Within r2SCAN+rVV10, orthorhombic BaGdCuSe3 (Cmcm, #63) (temp. 300 K) is found to have a lattice thermal conductivity within one 100 nm grain (a) of 2.4 W/(m K), a lattice thermal conductivity within one 100 nm grain (b) of 0.95 W/(m K) and a lattice thermal conductivity within one 100 nm grain (c) of 1.3 W/(m K).
Within r2SCAN+rVV10, rhombohedral YAuTe2 (R3m, #160) (temp. 300 K) is found to have a lattice thermal conductivity within one 100 nm grain (a) of 0.82 W/(m K), a lattice thermal conductivity within one 100 nm grain (b) of 0.82 W/(m K) and a lattice thermal conductivity within one 100 nm grain (c) of 0.23 W/(m K).
Within r2SCAN, pseudowollastonite-type BaGeO3 (C2/c) (at 600 K) is found to have a lattice thermal conductivity within one 100 nm grain (a) of 0.97 W/(m K), a lattice thermal conductivity within one 100 nm grain (b) of 0.94 W/(m K) and a lattice thermal conductivity within one 100 nm grain (c) of 1.4 W/(m K).
trigonal MgBe2N2 (P-3m1, #164) (temp. 300 K) was studied in r2SCAN, where its lattice thermal conductivity within one 100 nm grain (a) equals 31 W/(m K), its lattice thermal conductivity within one 100 nm grain (b) equals 31 W/(m K) and its lattice thermal conductivity within one 100 nm grain (c) equals 17 W/(m K).
Within r2SCAN, monazite-type lanthanum arsenate (P2_1/c, #14) (temp. 300 K) is found to have a lattice thermal conductivity within one 100 nm grain (a) of 2.6 W/(m K), a lattice thermal conductivity within one 100 nm grain (b) of 2.1 W/(m K) and a lattice thermal conductivity within one 100 nm grain (c) of 2.3 W/(m K).
monoclinic Na2SrMg(PO4)2 (C2/c, #15) (temp. 300 K) was studied in r2SCAN, where its lattice thermal conductivity within one 100 nm grain (a) equals 1.8 W/(m K), its lattice thermal conductivity within one 100 nm grain (b) equals 1.9 W/(m K) and its lattice thermal conductivity within one 100 nm grain (c) equals 1.4 W/(m K).
Within r2SCAN, tetragonal Zr2FePtSb2 (I-42d, #122) (temp. 600 K) is found to have a lattice thermal conductivity within one 100 nm grain (a) of 3.5 W/(m K), a lattice thermal conductivity within one 100 nm grain (b) of 3.5 W/(m K) and a lattice thermal conductivity within one 100 nm grain (c) of 3.4 W/(m K).
Within r2SCAN, Ca3CrN3 (Cmcm) (at 300 K) is found to have a lattice thermal conductivity within one 100 nm grain (a) of 4.8 W/(m K), a lattice thermal conductivity within one 100 nm grain (b) of 5.1 W/(m K) and a lattice thermal conductivity within one 100 nm grain (c) of 6.5 W/(m K).